MgPd6Sb (P4/mmm), (101) surface | r²SCAN | surface energy γ: 1.4 J/m²
alpha-ThSi$_{2}$(110) slab | r²SCAN | surface energy γ: 1.0 J/m²
NaFeSnO4 (Pmc21), (010) surface | r2SCAN+U | surface energy γ: 0.9 J/m²
SrMgZn$_{2}$Ge$_{2}$(11-20) slab (P-3m1, #164), slab thickness = 10.7 Å | GAM (remark: doubtful: it includes the strain energy of another functional's geometry) | surface energy γ: 0.5 J/m²
Na$_{2}$MgSc$_{2}$Te$_{5}$(100) slab (C2/m, #12) | r2SCAN+rVV10 | surface energy γ: 0.4 J/m²
SrZnSe$_{2}$(010) slab (Pmn2$_{1}$, #31) | r2SCAN+rVV10 | surface energy γ: 0.5 J/m²
InAl2NP2 (Imm2), (100) surface, 9.4 Å film | r²SCAN | surface energy γ: 1.0 J/m²
HfSnS3Se (Imm2), (110) surface, 15.6 Å film | HSE12s (remark: doubtful: it includes the strain energy of another functional's geometry) | surface energy γ: 0.4 J/m²